Computed values

With G0W0+BSE, we obtain for K2BrCl (P4/nmm) (2 + 2 superlattice) a n at 589 nm including e–h interaction of 1.619.